- orthorhombic GdAcO3 (Pnma), 155Gd Mössbauer spectrum: r2SCAN Gd Mössbauer isomer shift with respect to a source in SmPd3 0.45 mm/s, Gd quadrupole interaction eQV_zz 2.71 mm/s, principal EFG component V_zz at the Gd site 6.17 ×10²¹ V/m², η_Q(Gd) 0.60